- K1 P1 S4 Yb1 (space group Pnma, orthorhombic): r2SCAN+rVV10 energy above the convex hull 11 meV/atom, crystal binding energy relative to isolated atoms 4.03 eV/atom, calculated density 3.67 g/cc, ΔE<sub>f</sub> with SOC -1.301 eV/atom
- Br8 Fe2 Sb1 (space group C2/m, monoclinic): r2SCAN+U+rVV10 energy above the convex hull 94 meV/atom, calculated density 4.20 g/cc, ΔE<sub>f</sub> with SOC -0.610 eV/atom
- I1 Nd1 O1 (space group P4/nmm, tetragonal): r2SCAN+rVV10 (remark: 4f levels left out) energy above the convex hull 0.0 meV/atom, calculated density 6.26 g/cc, ΔE<sub>f</sub> with SOC -2.973 eV/atom
- K1 O3 Pd2 (space group R-3m, rhombohedral): r²SCAN energy above the convex hull 0.0 meV/atom, crystal binding energy relative to isolated atoms 3.85 eV/atom, calculated density 5.00 g/cc